Calculated properties

At the revTPSS level, ZnHfN2 (R-3m) shows a cell volume V (hexagonal axes, 12 atoms) of 132.4 Å³ and a volume per atom of 11.04 Å³.

According to DFT-LDA, In2Ga2STe3 (P3m1) has a cell volume V (8 atoms) of 235.5 Å³.

According to r²SCAN, Li2YScCO2 (R3m) has a unit cell volume (hexagonal axes, 21 atoms) of 239.2 Å³.

According to r²SCAN, LaPd2Ge2 (I4/mmm) has a unit-cell volume (Z = 2) of 194.9 Å³ and a volume per atom of 19.49 Å³.

At the GGA-PBEsol level, cubic perovskite KMgF3 shows a volume of the conventional unit cell (5 atoms) of 63.26 Å³.

At the PET-MAD-S 1.6 (machine-learned potential) level, Mo3Al2 (P4/mbm) shows a unit cell volume of 151.9 Å³ and a number of formula units Z of 2.

At the DFT-LDA level, rock-salt NbC (Fm-3m) shows a cell volume (8 atoms) of 88.35 Å³ and a volume per atom of 11.04 Å³.

According to LAK, rock-salt InN (Fm-3m) has a unit cell volume of 104.2 Å³ and a number of atoms in the cell of 8.